Simulation summary

When Li2MgGeO4 in P4122 is calculated with r2SCAN meta-GGA, the static dielectric constant κ is 15.
We ran DFT (PBEsol) on Ra3Al2N4 in Pnna (remark: without LO-TO splitting) and found that its highest-frequency Γ mode without LO–TO splitting is 661 cm^-1.
We ran r2SCAN+rVV10 on monoclinic Zn3Rb2TeS3 in Cc, No. 9 and found that its calculated band gap is 3.0 eV.
We ran r2SCAN meta-GGA on orthorhombic SnP2Se6 in Fdd2, No. 43 and found that its r2SCAN electronic dielectric constant is 6.39.
When hexagonal Zn5Ca in P6/mmm, No. 191 is calculated with DFT-LDA, the density of states within about 0.2 eV of the Fermi energy is 0.338 states/eV per atom.
We ran DFT (PBEsol) on TiTaC2 in P4/mmm and found that its intrinsic resistivity at 300 K is 14 uOhm cm.
We ran HSE06 hybrid DFT on monoclinic GaPN2 in Cc, No. 9 and found that its calculated minimum direct band gap is 3.82 eV and its theoretical density is 4.02 g/cm^3.
When cubic Co8H in Fm-3m, No. 225 (transition: Curie) is calculated with PBE force theorem, Monte Carlo, the TC (magnetic force theorem) is 1229 K.